Q: What does r²SCAN+U give for GaFeBi2O6 (R3) (remark: with spin-orbit coupling)?
A: The signed distance to the hull of all other phases (positive above) is 44 meV/atom.

Q: What does rev-vdW-DF2 give for 1T-TaTe2 (P-3m1) (remark: with spin-orbit coupling)?
A: The signed distance to the hull of all other phases (positive above) is 54 meV/atom.